1. IrSbS [Pca21]: r2SCAN with spin–orbit coupling (remark: The undoped crystal's own electrons and holes change the coefficient by 10 μV/K or more up to 10¹⁸ per cm³ at 900 K, and the second set's often at heavier doping and lower temperature too. Those values hang on the gap, and on giving electrons and holes the same relaxation time. r2SCAN usually makes a gap too narrow. HSE06 gives these bands a gap of 1.79 eV) intrinsic Seebeck coefficient at 900 K with DOS scattering -682 uV/K
2. F1 In1 S4 Sb2 [C2/m, no. 12]: r2SCAN with spin–orbit coupling intrinsic Seebeck coefficient at 900 K with DOS scattering -761 uV/K
3. orthorhombic FeSi₂: r2SCAN with spin–orbit coupling (remark: The undoped crystal's own electrons and holes change the coefficient by 10 μV/K or more up to 10¹⁹ per cm³ at 900 K, and the second set's often at heavier doping and lower temperature too. Those values hang on the gap, and on giving electrons and holes the same relaxation time. HSE06 gives these bands a gap of 1.60 eV) intrinsic Seebeck coefficient at 600 K with DOS scattering 736 uV/K, intrinsic Seebeck coefficient at 900 K with DOS scattering 486 uV/K
4. Ag2CdSnSe3S [Cm]: r2SCAN with spin–orbit coupling (remark: The undoped crystal's own electrons and holes change the coefficient by 10 μV/K or more up to 10¹⁹ per cm³ at 600 K and up to 10²⁰ at 900 K, and the second set's often at heavier doping and lower temperature too. Those values, of which some even have their sign reversed, hang on the gap, and on giving electrons and holes the same relaxation time. r2SCAN usually makes a gap too narrow. HSE06 gives these bands a gap of 0.81 eV) intrinsic Seebeck coefficient at room temperature with DOS scattering -410 uV/K, intrinsic Seebeck coefficient at 600 K with DOS scattering -192 uV/K, intrinsic Seebeck coefficient at 900 K with DOS scattering -124 uV/K
5. ordered SrTe₀.₈S₀.₂ [I4/mmm, no. 139]: r2SCAN with spin–orbit coupling intrinsic Seebeck coefficient at 900 K with DOS scattering -173 uV/K
6. O1 S1 Th1 [P4/nmm, no. 129]: r2SCAN with spin–orbit coupling intrinsic Seebeck coefficient at 900 K with DOS scattering -590 uV/K
7. Ta2NiSe5 [Cmcm]: r2SCAN with spin–orbit coupling (remark: The undoped crystal's own electrons and holes change the coefficient by 10 μV/K or more up to 10²⁰ per cm³ at 300 K, up to 10²¹ at 600 K and up to 10²¹ at 900 K, and the second set's often at heavier doping and lower temperature too. Those values, of which some even have their sign reversed, hang on the overlap, and on giving electrons and holes the same relaxation time. r2SCAN can close a real gap) intrinsic Seebeck coefficient at 600 K with DOS scattering 14 uV/K, intrinsic Seebeck coefficient at 900 K with DOS scattering 0 uV/K
8. CoAuS2 [R-3m]: r2SCAN with spin–orbit coupling (remark: The undoped crystal's own electrons and holes change the coefficient by 10 μV/K or more up to 10¹⁹ per cm³ at 600 K and up to 10²⁰ at 900 K, and the second set's often at heavier doping and lower temperature too. Those values, of which some even have their sign reversed, hang on the gap, and on giving electrons and holes the same relaxation time. r2SCAN usually makes a gap too narrow. HSE06 gives these bands a gap of 1.19 eV) intrinsic Seebeck coefficient at room temperature with DOS scattering 158 uV/K, intrinsic Seebeck coefficient at 600 K with DOS scattering -1 uV/K, intrinsic Seebeck coefficient at 900 K with DOS scattering -30 uV/K
9. Hg2 Mg1 Te3 [Cmc2₁, no. 36]: r2SCAN with spin–orbit coupling (remark: The undoped crystal's own electrons and holes change the coefficient by 10 μV/K or more up to 10¹⁸ per cm³ at 600 K and up to 10¹⁹ at 900 K, and the second set's often at heavier doping and lower temperature too. Those values, of which some even have their sign reversed, hang on the gap, and on giving electrons and holes the same relaxation time. r2SCAN usually makes a gap too narrow. HSE06 gives these bands a gap of 0.83 eV) intrinsic Seebeck coefficient at room temperature with DOS scattering -890 uV/K, intrinsic Seebeck coefficient at 600 K with DOS scattering -440 uV/K, intrinsic Seebeck coefficient at 900 K with DOS scattering -288 uV/K
10. Ti3B4 [Immm]: HSE06 with spin–orbit coupling intrinsic Seebeck coefficient at room temperature with DOS scattering -11 uV/K, intrinsic Seebeck coefficient at 600 K with DOS scattering -17 uV/K, intrinsic Seebeck coefficient at 900 K with DOS scattering -21 uV/K
11. monoclinic BaBiO3 [C2/m]: HSE06 with spin–orbit coupling intrinsic Seebeck coefficient at 600 K with DOS scattering -473 uV/K, intrinsic Seebeck coefficient at 900 K with DOS scattering -319 uV/K
12. 2H-WTe2 [P63/mmc]: r2SCAN with spin–orbit coupling (remark: The undoped crystal's own electrons and holes change the coefficient by 10 μV/K or more up to 10¹⁹ per cm³ at 900 K, and the second set's often at heavier doping and lower temperature too. Those values hang on the gap, and on giving electrons and holes the same relaxation time. r2SCAN usually makes a gap too narrow. HSE06 gives these bands a gap of 0.98 eV) intrinsic Seebeck coefficient at 600 K with DOS scattering 289 uV/K, intrinsic Seebeck coefficient at 900 K with DOS scattering 163 uV/K
13. Ba5Cd2Sb4O2 [C2/m]: r2SCAN with spin–orbit coupling (remark: The undoped crystal's own electrons and holes change the coefficient by 10 μV/K or more up to 10¹⁸ per cm³ at 300 K, up to 10²⁰ at 600 K and up to 10²⁰ at 900 K, and the second set's often at heavier doping and lower temperature too. Those values, of which some even have their sign reversed, hang on the gap, and on giving electrons and holes the same relaxation time. r2SCAN usually makes a gap too narrow. HSE06 gives these bands a gap of 0.37 eV) intrinsic Seebeck coefficient at 600 K with DOS scattering -83 uV/K, intrinsic Seebeck coefficient at 900 K with DOS scattering -121 uV/K
14. Ge3 Se1 Te2 [C2/m, no. 12]: r2SCAN with spin–orbit coupling (remark: The undoped crystal's own electrons and holes change the coefficient by 10 μV/K or more up to 10¹⁸ per cm³ at 300 K, up to 10¹⁹ at 600 K and up to 10²⁰ at 900 K, and the second set's often at heavier doping and lower temperature too. Those values hang on the gap, and on giving electrons and holes the same relaxation time. r2SCAN usually makes a gap too narrow. HSE06 gives these bands a gap of 0.31 eV) intrinsic Seebeck coefficient at room temperature with DOS scattering 170 uV/K, intrinsic Seebeck coefficient at 600 K with DOS scattering 97 uV/K, intrinsic Seebeck coefficient at 900 K with DOS scattering 66 uV/K
15. rocksalt AgF [Fm-3m, no. 225]: HSE06 with spin–orbit coupling intrinsic Seebeck coefficient at 900 K with DOS scattering -670 uV/K
16. Ga1 Pd1 [P2₁3, no. 198]: r2SCAN with spin–orbit coupling (remark: The undoped crystal's own electrons and holes change the coefficient by 10 μV/K or more up to 10²¹ per cm³ at 300 K, up to 10²¹ at 600 K and up to 10²¹ at 900 K, and the second set's often at heavier doping and lower temperature too. Those values hang on the overlap, and on giving electrons and holes the same relaxation time. HSE06 gives these bands no gap) intrinsic Seebeck coefficient at room temperature with DOS scattering -10 uV/K, intrinsic Seebeck coefficient at 600 K with DOS scattering -16 uV/K, intrinsic Seebeck coefficient at 900 K with DOS scattering -22 uV/K
17. Cu2MgSiTe3S [Cm]: r2SCAN with spin–orbit coupling (remark: The undoped crystal's own electrons and holes change the coefficient by 10 μV/K or more up to 10¹⁸ per cm³ at 900 K, and the second set's often at heavier doping and lower temperature too. Those values hang on the gap, and on giving electrons and holes the same relaxation time. r2SCAN usually makes a gap too narrow. HSE06 gives these bands a gap of 1.62 eV) intrinsic Seebeck coefficient at 600 K with DOS scattering -473 uV/K, intrinsic Seebeck coefficient at 900 K with DOS scattering -352 uV/K
18. Sr3GaP3 [Cmce]: r2SCAN with spin–orbit coupling (remark: The undoped crystal's own electrons and holes change the coefficient by 10 μV/K or more up to 10¹⁸ per cm³ at 900 K, and the second set's often at heavier doping and lower temperature too. Those values hang on the gap, and on giving electrons and holes the same relaxation time. r2SCAN usually makes a gap too narrow. HSE06 gives these bands a gap of 1.37 eV) intrinsic Seebeck coefficient at 600 K with DOS scattering -647 uV/K, intrinsic Seebeck coefficient at 900 K with DOS scattering -501 uV/K
19. MgCdTe2 [R3m]: r2SCAN with spin–orbit coupling intrinsic Seebeck coefficient at 900 K with DOS scattering -914 uV/K
20. TiP-type HfP: r2SCAN with spin–orbit coupling (remark: The undoped crystal's own electrons and holes change the coefficient by 10 μV/K or more up to 10²¹ per cm³ at 300 K, up to 10²¹ at 600 K and up to 10²¹ at 900 K, and the second set's often at heavier doping and lower temperature too. Those values, of which some even have their sign reversed, hang on the overlap, and on giving electrons and holes the same relaxation time. r2SCAN can close a real gap) intrinsic Seebeck coefficient at room temperature with DOS scattering -7 uV/K, intrinsic Seebeck coefficient at 600 K with DOS scattering -12 uV/K, intrinsic Seebeck coefficient at 900 K with DOS scattering -12 uV/K
21. skutterudite CoSb₃: r2SCAN with spin–orbit coupling (remark: The undoped crystal's own electrons and holes change the coefficient by 10 μV/K or more up to 10¹⁸ per cm³ at 600 K and up to 10¹⁹ at 900 K, and the second set's often at heavier doping and lower temperature too. Those values hang on the gap, and on giving electrons and holes the same relaxation time. HSE06 gives these bands a gap of 0.65 eV) intrinsic Seebeck coefficient at room temperature with DOS scattering 642 uV/K, intrinsic Seebeck coefficient at 600 K with DOS scattering 283 uV/K, intrinsic Seebeck coefficient at 900 K with DOS scattering 189 uV/K
22. F3 In1 Zn1 [Cmcm, no. 63]: HSE06 with spin–orbit coupling intrinsic Seebeck coefficient at 600 K with DOS scattering -51 uV/K, intrinsic Seebeck coefficient at 900 K with DOS scattering -58 uV/K
23. In4 Ir1 Sr1 [Pmma, no. 51]: r2SCAN with spin–orbit coupling (remark: The undoped crystal's own electrons and holes change the coefficient by 10 μV/K or more up to 10²¹ per cm³ at 300 K, up to 10²¹ at 600 K and up to 10²¹ at 900 K, and the second set's often at heavier doping and lower temperature too. Those values hang on the overlap, and on giving electrons and holes the same relaxation time. HSE06 gives these bands no gap) intrinsic Seebeck coefficient at room temperature with DOS scattering -11 uV/K, intrinsic Seebeck coefficient at 600 K with DOS scattering -22 uV/K, intrinsic Seebeck coefficient at 900 K with DOS scattering -29 uV/K
24. PbSe [P63mc]: HSE06 with spin–orbit coupling intrinsic Seebeck coefficient at room temperature with DOS scattering 219 uV/K, intrinsic Seebeck coefficient at 600 K with DOS scattering 105 uV/K, intrinsic Seebeck coefficient at 900 K with DOS scattering 58 uV/K